Computed values

- HfAl2BaO6 (space group R32): DFT (PBEsol) cell volume V (hexagonal axes) 321.6 Å³, number of atoms in the cell 30, volume per atom 10.72 Å³
- AgCu4Sn (space group F-43m): rMS-RPBEl cell volume V (24 atoms) 340.4 Å³
- PdAu (space group R-3m): DFT (PBEsol) cell volume V (hexagonal axes, Z = 3) 95.59 Å³, volume per atom 15.93 Å³
- CsFr3Br4Cl4 (space group Amm2): HSE06 hybrid DFT cell volume V 1098 Å³, number of formula units Z 2
- GaAlIn3BP6 (space group Cm): GFN1-xTB (tight binding) cell volume V 530.1 Å³, number of atoms in the cell 24, volume per atom 22.09 Å³
- Rh2SnAs (space group P21/m): r2SCAN meta-GGA cell volume V (Z = 2) 136.6 Å³, volume per atom 17.08 Å³
- Ba2SrI6 (space group P-62m): r²SCAN+rVV10 cell volume V 358.1 Å³, number of formula units Z 1
- K2CaSnO4 (space group P2/m): TM cell volume V (Z = 1) 120.1 Å³, volume per atom 15.01 Å³
- BaPd2Zn2 (space group Fmmm): DFT (PBEsol) cell volume V 402.1 Å³, number of atoms in the cell 20, volume per atom 20.11 Å³
- D022 TiAl3 (space group I4/mmm): DFT-LDA cell volume V 121.4 Å³, number of atoms in the cell 8
- Y3Fe2In (space group P4/mmm): r2SCAN meta-GGA (remark: doubtful: it relaxed to a cell whose proportions differ from the given one's by over 8%) cell volume V (Z = 1) 138.8 Å³
- AuAsO4 (space group I-4): r2SCAN meta-GGA cell volume V (Z = 2) 162.8 Å³, volume per atom 13.57 Å³
- In4GaAlP2As4 (space group P1): SCAN+rVV10 cell volume V (12 atoms) 301.8 Å³
- Ta4CO (space group C2/m): r2SCAN meta-GGA cell volume V (12 atoms) 163.7 Å³, volume per atom 13.64 Å³
- La2FeAlC (space group P4/mmm): rMS-RPBEl (remark: doubtful) cell volume V (Z = 1) 108.2 Å³
- SnPbO2 (space group Pmmn): rev-vdW-DF2 cell volume V 170.1 Å³, number of formula units Z 2